Computed values

A15 Nb₃Sn (space group Pm3̄n), Sn-site Pd (Pd_Sn), 1 in every 8 substituted
functional: SCAN+rVV10
remark: doubtful: it includes the strain energy of another functional's geometry
substitution energy E_sub: 0.59 eV

IrSn4 (space group Ccce)
functional: r²SCAN
elastic stiffness C11: 137 GPa
elastic stiffness C12: 67.9 GPa
elastic stiffness C13: 52.5 GPa
elastic stiffness C22: 116 GPa
elastic stiffness C23: 60.9 GPa
elastic stiffness C33: 135 GPa

Mn2Cl2BrI (space group Cm), Cu substituting for Mn (next to 3 Br and 3 Cl), 1 in 8
functional: r²SCAN+rVV10
remark: doubtful: the moment doesn't fit the electron count, so bands are partly filled on this k-mesh
calculated largest Eg near the Fermi energy: 1.946 eV
calculated HOMO-LUMO energy gap ΔEHL: 0.000 eV

Be₂Cd₂HgSe₅ (space group R3m)
functional: PET-OMat-S+D3(BJ) (machine-learned potential)
formation energy from the elements: -0.43 eV atom⁻¹

Pa₆CCl₁₅ (space group I4mm)
functional: r²SCAN+rVV10
hull distance: 77 meV/atom
E_coh per atom: 5.09 eV atom⁻¹
ρ: 5.43 g/cc
energy of formation including the spin-orbit interaction: -1.977 eV atom⁻¹

C₁₀H₂₀CaN₂O₈S₂ (space group P1̄)
functional: r²SCAN+rVV10
mean force-constant self-term for Ca: 139 N/m
mean force-constant self-term for C: 829 N/m
mean force-constant self-term for O: 385 N/m
mean force-constant self-term for N: 826 N/m
mean force-constant self-term for H: 230 N/m
mean force-constant self-term for S: 1198 N/m

LiBiMgF6 (space group P-31c)
functional: r²SCAN
formation energy from the elements: -3.12 eV atom⁻¹

Ga₄NP₂As (space group P3m1), at 7.5 gigapascals
functional: HSE
calculated band-gap energy: 0.00 eV

Sc₂BiSb (space group P6₃/mmc), 121Sb Mössbauer spectrum
functional: r²SCAN+rVV10
Sb isomer shift δ (vs. InSb): 1.37 mm/s
Sb Mössbauer quadrupole coupling constant e²qQ: -0.77 mm/s
antimony electric field gradient (Vzz): 1.75 ×10²¹ V/m²
antimony electric field gradient (EFG) asymmetry parameter: 0.00

CrVO₂Cl₂ (space group Pmm2)
functional: r²SCAN+U+rVV10
chromium 3d occupation number per atom: 4.1
occupied Cr 3d band center relative to the valence band maximum: -2.75 eV
vanadium 3d occupation number per atom: 3.1
occupied V 3d band center relative to the valence band maximum: -2.13 eV
oxygen 2p occupation number per atom: 5.0
occupied O 2p band center relative to the valence band maximum: -4.28 eV

MgTa₄Se₈ (space group P6₃/mmc)
functional: r²SCAN
CIELAB lightness L*: 61
a*: 3
CIELAB b* (+ yellow, − blue): -3
C*ab: 5

CuFe(PO4)2 (space group P21/m)
functional: r²SCAN+U
DOS effective mass md* of the conduction band: 4.1 mₑ
CB effective density of states at room temperature: 2.1e+20 cm⁻³
energy offset of the next same-spin conduction band: 0.37 eV
effective mass (holes): 7.7 mₑ
hole DOS mass mdh: 12 mₑ
valence band effective density of states Nv at room temperature: 1.1e+21 cm⁻³

Ca6Ag16N (space group Im-3m), (100) surface, ending in half a plane of Ag over Ca4Ag4N
functional: r²SCAN
work function φ: 3.52 eV

CuInMo₂O₈ (space group C2/c)
functional: r²SCAN + spin-orbit coupling
remark: The undoped crystal's own electrons and holes change the coefficient by 10 μV/K or more up to 10¹⁹ per cm³ at 600 K and up to 10²⁰ at 900 K, and the second set's often at heavier doping and lower temperature too. Those values, of which some even have their sign reversed, hang on the gap, and on giving electrons and holes the same relaxation time. r2SCAN usually makes a gap too narrow. HSE06 gives these bands a gap of 1.18 eV
thermoelectric power of the undoped crystal at room temperature: -215 μV/K
thermoelectric power of the undoped crystal at 600 K: -178 μV/K
thermoelectric power of the undoped crystal at 900 K: -146 μV/K

Ag₂CdSnS₄ (space group Pmn2₁)
functional: r²SCAN+rVV10
band-gap shift per unit pressure: 21.4 meV/GPa
calculated volume deformation potential of the band gap aV: -1.25 eV
calculated slope of the minimum direct gap vs. ln(V/V0): -1.25 eV
K: 58.3 GPa

Sc₂SbS (space group R3̄m), keeping the Sc₂BiS lattice
functional: DFT-LDA
density of electronic states g(E) within roughly 0.2 eV on either side of the Fermi level: 0.508 states/eV per atom
average band velocity magnitude at EF: 4.477 10⁵ m/s

MoVS2Se2 (space group P3m1), at 4 GPa
functional: rVV10
net magnetization: 0.13 Bohr magnetons per atom

PdTe₅ (space group P2/m)
functional: DFT-LDA
calculated band-gap energy: 0.00 eV

C7H5ONS (space group P21)
functional: r²SCAN+rVV10
hull distance: 226 meV/atom
E_coh per atom: 5.19 eV atom⁻¹
ρ: 1.59 g/cc

RbFeTe2 (space group C2/c)
functional: GGA-PBEsol
net magnetization: 0.00 Bohr magnetons per atom

SrBi₆O₄(PO₄)₄ (space group P1̄)
functional: r²SCAN
Sr phonon band center: 135 cm-1
Bi phonon band center: 101 cm-1
P phonon band center: 628 cm-1
O phonon band center: 459 cm-1

Sr₃P₁₄ (space group P2₁/c), hole carriers
functional: r²SCAN + spin-orbit coupling
peak τ-scaled power factor σS²/τ at room temperature: 13 ×10¹⁰ W/(m K² s)
peak τ-scaled power factor σS²/τ at 900 K: 21 ×10¹⁰ W/(m K² s)

SmRhS3 (space group Pnma)
functional: HSE06+D3
remark: 4f levels left out
calculated minimum direct band gap: 1.29 eV

MgNbRu₂ (space group Fm3̄m)
functional: r²SCAN
mean Bader basin volume V_Bader of Mg: 4.9 Å³
mean Bader basin volume V_Bader of Nb: 13.5 Å³
mean Bader basin volume V_Bader of Ru: 21.0 Å³